Calculated properties

Compound; Space group; System; Functional; Remark; Result
Zr5Te; C2/m; -; DFT-r2SCAN; -; heat of formation -0.25 eV per atom
LaSc2Ag2; P4/mbm; -; DFT-r2SCAN; -; "Sc-site field-gradient asymmetry parameter 0.98; Sc quadrupolar coupling constant C_Q (absolute value) 13.9 MHz; highest Sc NQR frequency 2.68 MHz; zz component of the Ag electric-field-gradient tensor in its principal axis system -8.65 ×10²¹ V/m²; Ag-site field-gradient asymmetry parameter 0.03"
PtAgZn2; Fm-3m; -; DFT-r2SCAN; -; "⟨q_Bader⟩(Pt) -1.00 e; ⟨q_Bader⟩(Ag) -0.06 e; ⟨q_Bader⟩(Zn) 0.53 e"
Ba2Au3Al4Si; P-4m2; -; DFT-r2SCAN; -; "unscreened Drude plasma energy 4.02 eV; minimum principal-axis bare plasma energy ħω_p,min 2.21 eV; lowest plasmon excitation energy 11.63 eV; localised surface plasmon Q factor (−ε_1/ε_2) for 633 nm light 0.27; solar absorptivity of the opaque material 38 %; T_vis of a 10 nm film 28 %"
Na2ErSbTe4; P2/m; -; r2SCAN+rVV10; -; "m*_DOS (electrons) 0.28 m_e; CB effective density of states at 300 K 3.7e+18 cm⁻³; splitting between the lowest and second-lowest conduction bands 0.77 eV; hole effective mass m_h* 0.35 m_e; valence band DOS mass 0.46 m_e; 300 K effective density of valence-band states N_V 7.9e+18 cm⁻³"
BaAg2SiTeS3; Cm; -; r2SCAN+rVV10; -; "zz component of the Ag electric-field-gradient tensor in its principal axis system 9.86 ×10²¹ V/m²; Ag-site field-gradient asymmetry parameter 0.39; zz component of the Ba electric-field-gradient tensor in its principal axis system -2.78 ×10²¹ V/m²; Ba-site field-gradient asymmetry parameter 0.50; Ba quadrupolar coupling constant C_Q (absolute value) 15.9 MHz; highest Ba NQR frequency 8.26 MHz"
Ba4AsS2Br; P2/m; -; r2SCAN+rVV10; -; "m*_DOS (electrons) 0.53 m_e; CB effective density of states at 300 K 9.7e+18 cm⁻³; splitting between the lowest and second-lowest conduction bands 0.01 eV; hole effective mass m_h* 0.71 m_e; valence band DOS mass 1.1 m_e; 300 K effective density of valence-band states N_V 2.9e+19 cm⁻³"
Fm-3m Al(110) on Cmc21 Sr2Nb2O7(010); -; -; r2SCAN+rVV10; -; "shortest interatomic distance across the interface 1.79 angstrom; interfacial dipole 0.738 eV"
SrMg2PtSn; I4mm; -; DFT-r2SCAN; -; "CIELAB lightness 80; colour parameter a* -4; CIELAB yellow-blue coordinate b* 5; C* (CIELAB color) 6"
C4H8BNaO4; C2/c; positive charge carriers (holes); HSE06+SOC; -; "thermoelectric power at 300 K and a carrier density of 1e+18 cm⁻³ 672 μV/K; thermoelectric power at 300 K and a carrier density of 1e+19 cm⁻³ 474 μV/K; thermoelectric power at 300 K and a carrier density of 1e+20 cm⁻³ 278 μV/K; thermoelectric power at 300 K and a carrier density of 1e+21 cm⁻³ 96 μV/K"
TbAlSi2; P-3m1; -; DFT-r2SCAN; 4f moments left out; magnetization M 0.00 μ_B/atom
4H-SiC; P63mc; Ga on Si's site next to a vacancy of Si; DFT-r2SCAN; "Ga_Si–v_Si(-4) may not be converged; Ga_Si–v_Si can rearrange into a lower defect"; E(3-/4-) - E_VBM 2.69 eV
BiNbO4; C2; -; r2SCAN+SOC; -; "SOC-induced valence-band spin splitting 32 meV; spin-splitting coefficient α_VB 0.34 eV Å; spin-splitting energy ΔE (CB) 99 meV; SOC-induced spin-splitting parameter α (conduction band) 0.57 eV Å"
Rb3Nb(O2)4; I-42m; -; DFT-r2SCAN; -; heat of formation -1.53 eV per atom
Ca4OCl6; P63mc; -; DFT-r2SCAN; -; "⟨q_Bader⟩(Ca) 1.61 e; ⟨q_Bader⟩(O) -1.47 e; ⟨q_Bader⟩(Cl) -0.83 e"
C16H13Br4N; P-1; -; r2SCAN+rVV10; -; mean atomic volume 11.6 Å³/atom
Fr5RbH6; C2/m; -; r2SCAN+rVV10 shifted to the HSE06 gap; -; "direct-transition absorption onset at α = 1 × 10⁴ cm⁻¹ 2.89 eV; calculated absorption onset energy minus bandgap 0.02 eV; direct-transition absorption onset at α = 10 × 10⁴ cm⁻¹ 3.64 eV; direct contribution to the absorption coefficient at 589 nm 0.00 per μm; ideal solar cell efficiency η (thickness L = 0.5 μm, direct absorption) 5.9 %"
MgV5O10; P1; -; r2SCAN+U; -; "band gap pressure coefficient -19.3 meV/GPa; calculated derivative of the band gap with respect to ln V 2.69 eV; calculated a_V (lowest direct gap) 2.73 eV; log-log slope of magnetic moment versus volume 0.29; B 140 GPa"
Ag2HfF8; P-3m1; -; DFT-r2SCAN; -; "energy above the hull (EAH) 121 meV per atom; cohesive energy 4.20 eV per atom; mass density 5.51 g cm⁻³"
Cd5SSe4; R3m; -; optB88-vdW; -; heat of formation -0.61 eV per atom
Ta2Pt3Se8; Pbam; interstitial Pt, in the growth that favours it most; r2SCAN with HSE06 band edges; -; defect formation energy at mid-gap 2.04 eV
In2GeTe4; I-4; -; r2SCAN and r2SCAN+rVV10; -; "high-frequency relative permittivity 10.8; ionic part of the relative permittivity 9.71; refractive index 3.29; birefringence 0.012; reflectance in the transparent region below the gap 0.285; electronic polarisability 46.3 Å³ per formula unit"
InAl4As5 (130); I-4; -; r2SCAN+rVV10; -; surface energy σ 1.07 J/m²
Sr3EuRhO6; R-3c; -; r2SCAN and HSE06; -; "frequency of the most intense IR-active phonon 461 cm⁻¹; intensity of the strongest IR band 1441 km/mol; total infrared absorption intensity 6442 km/mol; highest longitudinal-optic (LO) polar mode frequency 593 cm⁻¹"
Mo0.25W0.75Te2/PtSTe heterobilayer; -; -; r2SCAN+rVV10; -; "binding energy per unit area 15.86 meV/Å²; interfacial distance 3.902 angstrom; interfacial dipole -0.066 eV"
CrTa2O5N; Cmmm; -; r2SCAN+U; -; "m_h* (∥ b) 3.8 m_e; hole effective mass along [100] 4.3 m_e; effective mass of holes in the c direction 43 m_e"
ThCoGe2 (131); Cmcm; -; RPBE; on (131), next to Co; "DFT-RPBE H2 dissociation barrier relative to the adsorbed molecule 0.08 eV; transition-state energy E_TS for dissociative adsorption of H2 with the RPBE functional -0.02 eV"
Zr2TaSnSe8; -; 2D form; DFT-HSE06; -; work function 5.48 eV
ZrPd6Cu5; Cmmm; -; DFT-r2SCAN; -; "unscreened Drude plasma energy 4.52 eV; minimum principal-axis bare plasma energy ħω_p,min 3.97 eV; localised surface plasmon Q factor (−ε_1/ε_2) for 633 nm light 0.08; solar absorptivity of the opaque material 39 %; T_vis of a 10 nm film 18 %; hyperbolic bandwidth 0.00 eV"
Mg3WP3; Cmcm; -; DFT-PBEsol; -; mean atomic volume 18.0 Å³/atom
Ba10Al3Ge7 (10-11); P63/mcm; terminated by AlGe over Ba; DFT-r2SCAN; -; surface energy σ 0.64 J/m²
Ba3Ge2P4; P21/c; -; HSE06 with spin-orbit coupling where it matters, at 300 K; -; conduction-band DOS effective mass from HSE06 1.89 m_e